crystal	symmetry	functional	cohesive energy by AFQMC [eV per atom]	share of the cohesive energy that comes from correlation [%]
monoclinic MgTeO₄	No. 13	AFQMC on cohesion (with the RPA's size correction)	4.277	51
TeO3	R-3c	AFQMC on cohesion (with the RPA's size correction)	3.56	70
KZnP	P63/mmc	AFQMC on cohesion (with the RPA's size correction)	2.45	50